formula; space group; theory; result
BrSeTe₃W; P1̄; r2SCAN+rVV10; "nearest neighbours (W–Se) 2.57 Å; nearest neighbours (Te–Se) 2.68 Å; nearest neighbours (Te–Te) 2.68 Å; nearest neighbours (Te–Br) 2.83 Å"
O₆Ta₂Zn; P321; r2SCAN; "nearest neighbours (Ta–O) 1.89 Å; nearest neighbours (Zn–O) 2.06 Å"
Cr₂Rh; Fd3̄m; r2SCAN; "nearest neighbours (Cr–Cr) 2.34 Å; nearest neighbours (Cr–Rh) 2.75 Å"
C₂₁H₁₅BrOS; P1̄; r2SCAN+rVV10; "nearest neighbours (C–H) 1.08 Å; nearest neighbours (C–O) 1.36 Å; nearest neighbours (C–C) 1.38 Å; nearest neighbours (C–S) 1.74 Å; nearest neighbours (C–Br) 1.90 Å"
Br₆CrGe₂; C2/m; r2SCAN+U+rVV10; "nearest neighbours (Cr–Br) 2.52 Å; nearest neighbours (Ge–Br) 2.59 Å"
UZrS4; C2/m; r2SCAN+rVV10; "nearest neighbours (Zr–S) 2.55 Å; nearest neighbours (U–S) 2.68 Å"
SbSc₂; I4/mmm; r2SCAN; "nearest neighbours (Sc–Sb) 2.94 Å; nearest neighbours (Sc–Sc) 2.99 Å"
C₈H₆O₅Pb; P2₁/c; r2SCAN+rVV10; "nearest neighbours (H–O) 0.98 Å; nearest neighbours (H–C) 1.08 Å; nearest neighbours (C–O) 1.26 Å; nearest neighbours (C–C) 1.38 Å; nearest neighbours (Pb–O) 2.46 Å"
Ca₂Ir₃Sn₅; Cmc2₁; r2SCAN; "nearest neighbours (Ir–Sn) 2.63 Å; nearest neighbours (Ca–Ir) 2.88 Å; nearest neighbours (Ca–Sn) 3.13 Å"
BiF₁₂Na₆; P1̄; r2SCAN; "nearest neighbours (Bi–F) 2.00 Å; nearest neighbours (F–F) 2.00 Å; nearest neighbours (Na–F) 2.16 Å"
As₄Ca₂MgNi₃; P4̄m2; r2SCAN; "nearest neighbours (Ni–As) 2.37 Å; nearest neighbours (Mg–As) 2.57 Å; nearest neighbours (Ca–As) 3.14 Å"
Li₂NdPmSe₄; P2/m; r2SCAN; "nearest neighbours (Li–Se) 2.88 Å; nearest neighbours (Pm–Se) 2.94 Å; nearest neighbours (Nd–Se) 2.95 Å"
F₁₂RbRh₃Tl₂; R3̄m; r2SCAN; "nearest neighbours (Rh–F) 1.97 Å; nearest neighbours (Tl–F) 2.52 Å; nearest neighbours (Rb–F) 2.79 Å"
Ba₅Co₄Gd₈O₂₁; I4/m; r2SCAN+U; "nearest neighbours (Co–O) 2.01 Å; nearest neighbours (Gd–O) 2.32 Å; nearest neighbours (Ba–O) 2.67 Å"
SSe₄Sr₅; I4/mmm; r2SCAN+rVV10; "nearest neighbours (Sr–S) 3.03 Å; nearest neighbours (Sr–Se) 3.07 Å"
RbSe₃Ti; P1̄; r2SCAN+rVV10; "nearest neighbours (Ti–Se) 2.39 Å; nearest neighbours (Se–Se) 2.43 Å; nearest neighbours (Rb–Se) 3.46 Å"
PbCrPuO6; P-31c; r2SCAN; "nearest neighbours (Cr–O) 1.96 Å; nearest neighbours (Pu–O) 2.02 Å; nearest neighbours (Pb–O) 2.52 Å"
double perovskite Ca₂O₆ScTa; -; r2SCAN; "nearest neighbours (Ta–O) 1.99 Å; nearest neighbours (Sc–O) 2.10 Å; nearest neighbours (Ca–O) 2.33 Å"
Br₂CeKTe; Cmcm; r2SCAN+rVV10; "nearest neighbours (Ce–Br) 2.88 Å; nearest neighbours (Ce–Te) 3.20 Å; nearest neighbours (K–Br) 3.29 Å"
AlAu₄Ba₂Ga₃; P4̄m2; r2SCAN; "nearest neighbours (Au–Al) 2.65 Å; nearest neighbours (Au–Ga) 2.65 Å; nearest neighbours (Ba–Au) 3.51 Å"
F₆K₂Te; P31c; r2SCAN; "nearest neighbours (Te–F) 1.97 Å; nearest neighbours (K–F) 2.64 Å"
ZnAl5; Amm2; r2SCAN; "nearest neighbours (Al–Al) 2.78 Å; nearest neighbours (Zn–Al) 2.78 Å"
Sr2Au3Ga4Ge; P-4m2; r2SCAN; "nearest neighbours (Au–Ga) 2.56 Å; nearest neighbours (Ga–Ge) 2.65 Å; nearest neighbours (Sr–Ga) 3.40 Å"
CuSiYb; P6₃/mmc; r2SCAN; "nearest neighbours (Cu–Si) 2.34 Å; nearest neighbours (Yb–Cu) 3.05 Å"
Ba₂Br₂Cu₂O₁₁Te₄; P1̄; r2SCAN; "nearest neighbours (Te–O) 1.87 Å; nearest neighbours (Cu–O) 1.94 Å; nearest neighbours (Ba–O) 2.86 Å; nearest neighbours (Cu–Br) 3.25 Å"
Pd₄Sc₅Si₆; Immm; r2SCAN; "nearest neighbours (Si–Si) 2.34 Å; nearest neighbours (Pd–Si) 2.43 Å; nearest neighbours (Sc–Si) 2.71 Å"
AtBi₂O₄Y; P4/mmm; r2SCAN; "nearest neighbours (Bi–O) 2.24 Å; nearest neighbours (Y–O) 2.39 Å; nearest neighbours (Bi–At) 3.71 Å"
K2CeBr2Cl4; C2/m; r2SCAN+rVV10; "nearest neighbours (Ce–Cl) 2.62 Å; nearest neighbours (Ce–Br) 2.77 Å; nearest neighbours (K–Cl) 3.21 Å"
Li₃Sn₄Zn₂; P6₃/mmc; r2SCAN; "nearest neighbours (Zn–Sn) 2.69 Å; nearest neighbours (Li–Zn) 2.79 Å; nearest neighbours (Li–Sn) 2.99 Å"
Au₇Pt₃; C2/m; r2SCAN; "nearest neighbours (Pt–Au) 2.82 Å; nearest neighbours (Au–Au) 2.85 Å"
Y4MgAuZn2; R-3m; r2SCAN; "nearest neighbours (Y–Au) 2.97 Å; nearest neighbours (Y–Zn) 3.02 Å; nearest neighbours (Y–Mg) 3.20 Å"
LiO₈Os₂Tl; C2/m; r2SCAN; "nearest neighbours (Os–O) 1.73 Å; nearest neighbours (Li–O) 2.04 Å; nearest neighbours (Tl–O) 2.81 Å"